{"formula": "TaMoN (tantalum molybdenum nitride)", "sg": "P4/nmm, tetragonal", "xc": "DFT-r2SCAN", "energy above hull [meV/atom]": 19, "cohesive energy [eV/atom]": 7.01, "states at Fermi level [per eV per atom]": 0.23, "unenhanced Sommerfeld coefficient [mJ/(mol K²)]": 1.65, "density [g/cm³]": 13.06, "formation energy with spin-orbit coupling [eV/atom]": -0.881}